Calculated properties

RhAsSe in P213, at 10 GPa | r2SCAN+D3(BJ) | lowest zone-centre optic mode frequency (negative when imaginary) 135.4 1/cm | relative permittivity ε_r (electronic contribution, averaged over directions) 17.43 | isotropically averaged refractive index n(λ → ∞) 4.175 | linear birefringence (e-ray index minus o-ray index) 0.000
cubic cesium hafnium bromide | DFT (r2SCAN) | lowest zone-centre optic mode frequency (negative when imaginary) 31.48 1/cm | relative permittivity ε_r (electronic contribution, averaged over directions) 3.139 | isotropically averaged refractive index n(λ → ∞) 1.772 | linear birefringence (e-ray index minus o-ray index) 0.000
Sc2CuSn in #216 | DFT (r2SCAN) | lowest zone-centre optic mode frequency (negative when imaginary) 50.19 1/cm
BaRu2BGe2 in #123 | PET-OMAD-S (machine-learned potential) | lowest zone-centre optic mode frequency (negative when imaginary) 97.35 1/cm
KLaO2 in #194 | hybrid DFT (HSE06) | lowest zone-centre optic mode frequency (negative when imaginary) 34.59 1/cm
MgHgSe2 in #115 | hybrid DFT (HSE06) | lowest zone-centre optic mode frequency (negative when imaginary) 43.00 1/cm
MgCdZn3Se5 in #160 | PET-OMat-S+D3(BJ) (machine-learned potential) | lowest zone-centre optic mode frequency (negative when imaginary) 25.33 1/cm | Tr(κ_L)/3 at 300 K 4.710 W/(m·K) | lattice thermal conductivity κ_⊥ (normal to c) at 300 K 5.738 W/(m·K) | lattice thermal conductivity in the c direction at 300 K 2.652 W/(m·K) | lattice thermal conductivity (κ_xx + κ_yy + κ_zz)/3 at 300 K with one isotope per element 4.862 W/(m·K)
In2C3N6 in #12, uniaxial [100] strain of +3%, laterally clamped | DFT (PBEsol) | lowest zone-centre optic mode frequency (negative when imaginary) -28.18 1/cm
Cd5Hg3S8 in P3m1, -3% biaxial strain in the (0001) plane, other dimensions held | DFT (PBEsol) | lowest zone-centre optic mode frequency (negative when imaginary) 13.75 1/cm
Y4GaN5 in #71 | hybrid DFT (HSE06) | lowest zone-centre optic mode frequency (negative when imaginary) -235.0 1/cm
manganese aluminum boride MAB phase, uniaxial [100] strain of +2%, laterally clamped | DFT (PBEsol) | lowest zone-centre optic mode frequency (negative when imaginary) 219.3 1/cm
beta-GaS in P63/mmc | PET-OMat-S+D3(BJ) (machine-learned potential) | lowest zone-centre optic mode frequency (negative when imaginary) 26.01 1/cm
SnHf3CGe3 in #156 | DFT (PBEsol) (remark: doubtful: it relaxed to a cell whose proportions differ from the given one's by over 8%) | lowest zone-centre optic mode frequency (negative when imaginary) -43.91 1/cm
Ba3LaO4 in #139 | MACE-MPA-0 (machine-learned potential) | lowest zone-centre optic mode frequency (negative when imaginary) -163.4 1/cm
ZrNbSe4 in #10 | vdW-DF-cx | lowest zone-centre optic mode frequency (negative when imaginary) 92.51 1/cm
Ca2Ag6AlGa3 in P-6m2 | DFT (PBEsol) | lowest zone-centre optic mode frequency (negative when imaginary) 47.14 1/cm